Simulation summary

1. Be2Zn2TeS3 (space group Cm): optPBE-vdW cell volume 310.2 Å³, number of formula units Z 2
2. In3AlGaP2As3 (space group Pm): PET-OMAD-S (machine-learned potential) cell volume 498.3 Å³, number of formula units Z 2, volume per atom 24.92 Å³
3. LuNi2 Laves phase: PBE cell volume (24 atoms) 355.4 Å³, volume per atom 14.81 Å³
4. Ba2IrCu (space group R3m): PBEsol cell volume (hexagonal axes, 12 atoms) 401.8 Å³
5. Ti4V3MoN4 (space group Pmm2): PET-MAD-S 1.6 (machine-learned potential) cell volume 140.7 Å³, number of formula units Z 1, volume per atom 11.73 Å³
6. δ-phase Y4Zr3O12: PBEsol cell volume (hexagonal axes) 723.2 Å³, number of atoms in the cell 57
7. sodium gallium chromium oxide (NaGaCr2O8) (space group C2/m): PBEsol cell volume 319.3 Å³, number of formula units Z 2
8. TlGeCl3 (space group P2_1/m): r2SCAN+rVV10 cell volume 278.9 Å³, number of atoms in the cell 10, volume per atom 27.89 Å³
9. InGaAl2O6 (space group Cm): SevenNet-l3i5 (machine-learned potential) cell volume 223.2 Å³, number of formula units Z 2, volume per atom 11.16 Å³
10. CePt4In (space group F-43m): r2SCAN cell volume (24 atoms) 442.8 Å³
11. molybdenum manganese carbide (Mo3Mn3C) (space group Fd-3m): r2SCAN cell volume (Z = 16) 1449 Å³
12. WCoRh7 (space group Fmm2): HSE06 cell volume (36 atoms) 491.2 Å³